Computed values

Q: What does r²SCAN+U give for WO(AsO4) in C2/c?
A: The unit cell volume is 366.8 Å³ and the number of atoms in the cell is 28.

Q: What does LDA give for In2CS in P3m1?
A: The unit cell volume is 80.49 Å³ and the number of formula units Z is 1.

Task: estimate the r²SCAN result for ordered Ba2.5Sr0.5Zn in I4/mmm.
Answer: unit cell volume 770.8 Å³ and number of atoms in the cell 16

Q: What does MEAM (force field) give for SiC in P3m1?
A: The cell volume (Z = 5) is 103.5 Å³.

Q: What does GGA-PBEsol give for TiNb2Fe2Pd intermetallic in I4mm?
A: The volume of the unit cell (24 atoms) is 337.5 Å³ and the volume per atom is 14.06 Å³.

Q: What does HSE give for aluminum sulfide (Al2S3) in I4_1md?
A: The unit cell volume (20 atoms) is 480.8 Å³.

Q: What does r²SCAN give for calcium palladium titanium oxide (Ca2PdTiO6) in P2_1/c?
A: The unit cell volume is 224.6 Å³ and the number of formula units Z is 2.

Q: What does PET-OMat-S (machine-learned potential) give for MnPtPd2 in P4/mmm?
A: The conventional cell volume (4 atoms) is 60.16 Å³.

Task: estimate the SevenNet-0 (machine-learned potential) result for ordered Hf0.25Ti0.25Zr0.5O2 in P-1.
Answer: unit cell volume (12 atoms) 150.0 Å³ and volume per atom 12.50 Å³

Task: estimate the LDA result for BiSb3S6 in Cm.
Answer: volume of the conventional unit cell 479.5 Å³, number of atoms in the cell 20 and volume per atom 23.98 Å³

Task: estimate the r²SCAN+U result for aeschynite-type DyCrWO6.
Answer: volume of the unit cell 411.1 Å³ and number of atoms in the cell 36

Task: estimate the MACE-MPA-0 (machine-learned potential) result for Zr2FeIn intermetallic in P4/mmm.
Answer: conventional cell volume (Z = 1) 77.18 Å³ and volume per atom 19.30 Å³

Q: What does GGA-PBEsol give for Hf3PtCu2Zn3 intermetallic in P-62m?
A: The cell volume is 142.9 Å³, the number of atoms in the cell is 9 and the volume per atom is 15.88 Å³.

Q: What does r²SCAN give for ZnWO3(TeO3) in P3?
A: The cell volume (Z = 1) is 118.8 Å³.

Q: What does r²SCAN give for Cu24Al7Sn in Fm-3m?
A: The volume of the conventional unit cell (Z = 4) is 1578 Å³.

Q: What does PET-OMat-S (machine-learned potential) give for Rb2CuAgHfTe4 in C222?
A: The cell volume is 622.8 Å³ and the number of formula units Z is 2.

Task: estimate the GGA-PBE result for Sn2ZrTiO6 in Amm2.
Answer: cell volume V 283.3 Å³, number of formula units Z 2 and volume per atom 14.17 Å³

Q: What does GGA-PBEsol give for LiPdIn2 intermetallic in Fm-3m?
A: The cell volume V is 276.2 Å³, the number of atoms in the cell is 16 and the volume per atom is 17.26 Å³.

Q: What does HISS give for SnO2 in P1?
A: The unit cell volume is 335.6 Å³ and the number of formula units Z is 4.

Q: What does r²SCAN give for zinc telluride (ZnTe) in P6_422?
A: The unit-cell volume (Z = 3) is 154.0 Å³.

Q: What does PBE+U give for Mg16Eu2Pt7 intermetallic in Cmmm?
A: The cell volume is 1064 Å³, the number of atoms in the cell is 50 and the volume per atom is 21.29 Å³.

Q: What does GGA-PBEsol give for La3ScO6 in R-3?
A: The cell volume V (hexagonal axes, Z = 6) is 969.1 Å³.

Q: What does r²SCAN+U give for magnesium manganese iron oxide (Mg30MnFeO32) in P4/mmm?
A: The volume of the conventional unit cell (64 atoms) is 601.0 Å³.

Task: estimate the GGA-PBE result for Zr9V4Ni in P63/mmc.
Answer: unit-cell volume (28 atoms) 547.1 Å³